| Compound | Symmetry | Theory | Volume of the conventional unit cell (Z = 2) [Å³] |
|---|---|---|---|
| Sn6PbGeSi4 | C222 | r²SCAN+rVV10 | 693.4 |